First-principles data

* double perovskite Sr2InSbO6, 300 K: r²SCAN phonon frequency at 50% of cumulative κ_lat (grain size 100 nm) 76 cm^-1, phonon frequency at 90% of cumulative κ_lat (grain size 100 nm) 369 cm^-1
* Ba3CaPdO6 in R-3c, at 300 K: r²SCAN phonon frequency at 50% of cumulative κ_lat (grain size 100 nm) 70 cm^-1, phonon frequency at 90% of cumulative κ_lat (grain size 100 nm) 220 cm^-1
* trigonal calcium magnesium copper phosphide Ca3Mg2Cu2P4 in P-3m1, 600 K: r²SCAN phonon frequency at 50% of cumulative κ_lat (grain size 100 nm) 91 cm^-1, phonon frequency at 90% of cumulative κ_lat (grain size 100 nm) 184 cm^-1
* triclinic Sc2Te5O13 in P-1, 600 K: r²SCAN+rVV10 phonon frequency at 50% of cumulative κ_lat (grain size 100 nm) 41 cm^-1, phonon frequency at 90% of cumulative κ_lat (grain size 100 nm) 213 cm^-1
* rhombohedral CuFeO2, 600 K: r²SCAN+U phonon frequency at 50% of cumulative κ_lat (grain size 100 nm) 121 cm^-1, phonon frequency at 90% of cumulative κ_lat (grain size 100 nm) 274 cm^-1
* Mg2SnO4 in Pbam, at 300 K: r²SCAN phonon frequency at 50% of cumulative κ_lat (grain size 100 nm) 135 cm^-1, phonon frequency at 90% of cumulative κ_lat (grain size 100 nm) 339 cm^-1
* BeIn2S4 in I-42m, at 300 K: r²SCAN phonon frequency at 50% of cumulative κ_lat (grain size 100 nm) 54 cm^-1, phonon frequency at 90% of cumulative κ_lat (grain size 100 nm) 93 cm^-1
* orthorhombic magnesium beryllium oxide MgBeO2 in Pna21, 300 K: r²SCAN phonon frequency at 50% of cumulative κ_lat (grain size 100 nm) 160 cm^-1, phonon frequency at 90% of cumulative κ_lat (grain size 100 nm) 423 cm^-1
* PrGaO3 in Pnma, at 600 K: r²SCAN phonon frequency at 50% of cumulative κ_lat (grain size 100 nm) 71 cm^-1, phonon frequency at 90% of cumulative κ_lat (grain size 100 nm) 408 cm^-1
* SrCaPb in Pnma, at 600 K: r²SCAN phonon frequency at 50% of cumulative κ_lat (grain size 100 nm) 37 cm^-1, phonon frequency at 90% of cumulative κ_lat (grain size 100 nm) 67 cm^-1
* hexagonal La3AgSiS7 in P63, 300 K: r²SCAN phonon frequency at 50% of cumulative κ_lat (grain size 100 nm) 48 cm^-1, phonon frequency at 90% of cumulative κ_lat (grain size 100 nm) 102 cm^-1
* HgIn4As4Se in R3m, at 600 K: r²SCAN+rVV10 phonon frequency at 50% of cumulative κ_lat (grain size 100 nm) 53 cm^-1, phonon frequency at 90% of cumulative κ_lat (grain size 100 nm) 114 cm^-1